First-principles data

- Li2TeBr6 [R-3]: MACE-MPA-0+D3(BJ) (machine-learned potential) (remark: without LO-TO splitting) highest zone-center phonon 282 cm⁻¹
- Bi2ZnPtO6 [P21/c]: r2SCAN elastic constant (C44) 69.9 GPa, elastic constant (C55) 61.4 GPa, elastic constant (C66) 35.2 GPa, elastic constant (C15) -12.1 GPa, elastic constant (C25) -0.7 GPa, elastic constant (C35) 2.5 GPa
- Li2PbO2 [P-1]: r2SCAN nearest neighbours (Li–O) 1.86 Å, nearest neighbours (Pb–O) 2.16 Å
- CrTa2S6 [C2/m]: r2SCAN+rVV10 energy above hull 95 meV/atom, cohesive energy 5.35 eV/atom, density 5.69 g/cm³, formation energy with spin-orbit coupling -1.027 eV/atom
- strontium lutetium oxide (SrLu2O4) [Pnma], T/K = 600: r2SCAN median speed (heat carriers along the best direction) 2.0 km/s, median lifetime (heat carriers along the best direction) 3.0 ps
- Ca5Al2P6 [Pbam]: r2SCAN + SOC (remark: The undoped crystal's own electrons and holes change the coefficient by 10 μV/K or more up to 10¹⁹ per cm³ at 900 K, and the second set's often at heavier doping and lower temperature too. Those values hang on the gap, and on giving electrons and holes the same relaxation time. r2SCAN usually makes a gap too narrow. HSE06 gives these bands a gap of 1.19 eV) undoped Seebeck coefficient (a, 600 K) -747 μV/K, undoped Seebeck coefficient (a, 900 K) -531 μV/K, undoped Seebeck coefficient (b, 600 K) -616 μV/K, undoped Seebeck coefficient (b, 900 K) -465 μV/K, undoped Seebeck coefficient (c, 600 K) 131 μV/K, undoped Seebeck coefficient (c, 900 K) 117 μV/K
- Zr2Ni7 [C2/m], (001) surface, 6.0 Å film: r2SCAN density of states within about 0.2 eV of the Fermi level 1.419 states/eV per atom
- Cu2CrTi3(PO4)6 [P1]: r2SCAN+U plasma frequency 0.25 eV, rms Fermi velocity 0.26 ×10⁵ m/s, resistivity times mean free path 213 ×10⁻¹⁶ Ω m², lowest plasma frequency 0.09 eV, highest plasma frequency 0.40 eV, resistivity times mean free path along best axis 90.9 ×10⁻¹⁶ Ω m²